Calculated properties

1. Fe6RhIr in P4/mmm: DFT-r2SCAN nearest neighbours (Fe–Fe) 2.54 Å, nearest neighbours (Fe–Rh) 2.54 Å, nearest neighbours (Fe–Ir) 2.55 Å
2. 2H delafossite silver aluminium oxide, nickel dopant on a silver site (Ni<sub>Ag</sub>), substituted fraction x = 1/8: DFT-PBEsol net spin moment of the cell 1.007 μB, largest spin moment on one atom 0.736 μB
3. AgBi2 in C2/m: r2SCAN+rVV10 states at the Fermi level 0.41 per eV per atom
4. Ba3Cu2AgO6 in C2/m: r2SCAN+rVV10 formation energy -1.81 eV/atom
5. Tl<sub>3</sub>MgCd<sub>2</sub>F<sub>9</sub> in #164: DFT-r2SCAN electron mass (in the ab plane) 0.58 m_e, electron mass (along c) 0.55 m_e
6. PbZnSe<sub>2</sub>, two-dimensional (2D) nanosheet, 2L, parallel orientation, Se eclipsing Se: DFT (LDA) density of states within about 0.2 eV of the Fermi level 0.389 states/eV per atom
7. Sr<sub>2</sub>InRh<sub>3</sub>O<sub>8</sub> in #160: DFT-r2SCAN theoretical band gap 1.56 eV
8. ordered Ge<sub>0.3125</sub>Si<sub>0.6875</sub> in #1, phosphorus dopant on a germanium site (P<sub>Ge</sub>), crystallographic site 1a located at 0.0, 0.87, 0.37: DFT-HSE06 (remark: further charges may be stable) transition level above valence band (+1/0) 1.05 eV, transition level below conduction band (+1/0) 0.02 eV
9. L12 TaCo<sub>3</sub>: DFT-r2SCAN plasma frequency 4.10 eV, rms Fermi velocity 3.39 ×10⁵ m/s, resistivity times mean free path 11.4 ×10⁻¹⁶ Ω m², spin polarisation of current -38 %
10. UPd5Ag2 in I4/mmm: DFT-r2SCAN shear modulus 45 GPa, Young's modulus 123 GPa
11. Ti6FePd in C2/m: DFT-r2SCAN absorption of a small sphere in water (400 to 700 nm) 11 μm²/μm³, absorption of a small sphere in water (700 to 1350 nm) 3.6 μm²/μm³
12. RuPtP in #216: HSE03 density of states within about 0.2 eV of the Fermi level 0.275 states/eV per atom, mean Fermi velocity 10.38 10⁵ m/s